Calculated properties

Calculations on tetragonal CaMn<sub>4</sub>Si<sub>4</sub>Zr [P4/mmm, No. 123] with phonons alone in PBEsol, with the spins held in order, at 300 K yield a phonon-limited electron mean free path at 300 K of 5.7 nm and a phonon-limited electrical resistivity at 300 K of 39.75 μΩ·cm.
Calculations on MnFeNi6 [P4/mmm] with phonons alone in PBEsol, with the spins held in order, at 300 K yield a phonon-limited electron mean free path at 300 K of 26.5 nm and a phonon-limited electrical resistivity at 300 K of 5.95 μΩ·cm.